First-principles data

[r2SCAN meta-GGA] LaIrZn3 [Cmcm]: unscreened plasma energy of free electrons = 4.24 eV, least unscreened plasma energy over polarisations = 3.56 eV, lowest plasmon = 12.39 eV, plasmonic quality −ε1/ε2 at 633 nm = 0.46, sunlight absorbed by an opaque piece = 36 %, daylight through a 10 nm film = 29 %
[r2SCAN meta-GGA] CuZn2Ga6 [R3, no. 146]: unscreened plasma energy of free electrons = 7.13 eV, least unscreened plasma energy over polarisations = 6.98 eV, lowest plasmon = 13.52 eV, plasmonic quality −ε1/ε2 at 633 nm = 1.8, sunlight absorbed by an opaque piece = 13 %, daylight through a 10 nm film = 12 %
[r2SCAN meta-GGA] Co2FeSi [P4/mmm, no. 123]: unscreened plasma energy of free electrons = 5.24 eV, least unscreened plasma energy over polarisations = 5.19 eV, lowest plasmon = 19.66 eV, sunlight absorbed by an opaque piece = 46 %, daylight through a 10 nm film = 17 %, width of hyperbolic range = 0.00 eV
[r2SCAN meta-GGA] Ca3Cu7Ag2 [R-3m, no. 166]: unscreened plasma energy of free electrons = 4.46 eV, least unscreened plasma energy over polarisations = 4.31 eV, lowest plasmon = 8.96 eV, plasmonic quality −ε1/ε2 at 633 nm = 1.6, sunlight absorbed by an opaque piece = 25 %, daylight through a 10 nm film = 45 %
[r2SCAN meta-GGA] HfZrSb [Pnma]: unscreened plasma energy of free electrons = 2.85 eV, least unscreened plasma energy over polarisations = 2.52 eV, lowest plasmon = 17.32 eV, sunlight absorbed by an opaque piece = 47 %, daylight through a 10 nm film = 27 %, width of hyperbolic range = 0.00 eV
[r2SCAN meta-GGA] La2RuRh3As4 [P-4m2, no. 115]: unscreened plasma energy of free electrons = 3.21 eV, least unscreened plasma energy over polarisations = 1.81 eV, lowest plasmon = 16.83 eV, sunlight absorbed by an opaque piece = 48 %, daylight through a 10 nm film = 29 %, width of hyperbolic range = 0.00 eV
[r2SCAN meta-GGA] NbRh6Ir2 [C2/m, no. 12]: unscreened plasma energy of free electrons = 4.59 eV, least unscreened plasma energy over polarisations = 4.02 eV, lowest plasmon = 9.54 eV, plasmonic quality −ε1/ε2 at 633 nm = 0.58, sunlight absorbed by an opaque piece = 23 %, daylight through a 10 nm film = 10 %
[r2SCAN meta-GGA] RuIr6Zn [P4/mmm, no. 123]: unscreened plasma energy of free electrons = 5.67 eV, least unscreened plasma energy over polarisations = 4.46 eV, plasmonic quality −ε1/ε2 at 633 nm = 0.57, sunlight absorbed by an opaque piece = 25 %, daylight through a 10 nm film = 8 %, width of hyperbolic range = 0.00 eV
[r2SCAN meta-GGA] La2Pd4Sn3Sb [P-4m2]: unscreened plasma energy of free electrons = 4.26 eV, least unscreened plasma energy over polarisations = 3.05 eV, lowest plasmon = 11.99 eV, plasmonic quality −ε1/ε2 at 633 nm = 0.30, sunlight absorbed by an opaque piece = 43 %, daylight through a 10 nm film = 38 %
[r2SCAN meta-GGA] HfTaN [P4/nmm]: unscreened plasma energy of free electrons = 5.12 eV, plasmonic quality −ε1/ε2 at 633 nm = 0.37, sunlight absorbed by an opaque piece = 42 %, daylight through a 10 nm film = 35 %, mean interband ε2 from 800 to 2500 nm = 27
[r2SCAN meta-GGA] LaHfRh2 [P4/mmm]: unscreened plasma energy of free electrons = 4.48 eV, lowest plasmon = 11.85 eV, plasmonic quality −ε1/ε2 at 633 nm = 0.23, sunlight absorbed by an opaque piece = 41 %, daylight through a 10 nm film = 28 %, width of hyperbolic range = 0.00 eV
[r2SCAN meta-GGA] FeNi7 [Fm-3m]: unscreened plasma energy of free electrons = 6.64 eV, plasmonic quality −ε1/ε2 at 633 nm = 0.55, sunlight absorbed by an opaque piece = 29 %, daylight through a 10 nm film = 18 %, mean interband ε2 from 800 to 2500 nm = 35
[r2SCAN meta-GGA] Ta4SiC2 [Cmcm, no. 63]: unscreened plasma energy of free electrons = 3.04 eV, least unscreened plasma energy over polarisations = 2.89 eV, lowest plasmon = 22.35 eV, sunlight absorbed by an opaque piece = 41 %, daylight through a 10 nm film = 19 %, width of hyperbolic range = 0.00 eV
[r2SCAN meta-GGA] Ag3Ga3Al2 [C2/m, no. 12]: unscreened plasma energy of free electrons = 6.52 eV, least unscreened plasma energy over polarisations = 5.50 eV, lowest plasmon = 11.15 eV, plasmonic quality −ε1/ε2 at 633 nm = 0.53, sunlight absorbed by an opaque piece = 26 %, daylight through a 10 nm film = 14 %
[r2SCAN meta-GGA] DyPdZn [P-62m, no. 189]: unscreened plasma energy of free electrons = 3.87 eV, least unscreened plasma energy over polarisations = 3.30 eV, lowest plasmon = 12.82 eV, plasmonic quality −ε1/ε2 at 633 nm = 0.57, sunlight absorbed by an opaque piece = 36 %, daylight through a 10 nm film = 36 %
[r2SCAN meta-GGA] NiIrZnSn [F-43m, no. 216]: unscreened plasma energy of free electrons = 6.43 eV, lowest plasmon = 18.35 eV, plasmonic quality −ε1/ε2 at 633 nm = 0.16, sunlight absorbed by an opaque piece = 40 %, daylight through a 10 nm film = 35 %, mean interband ε2 from 800 to 2500 nm = 14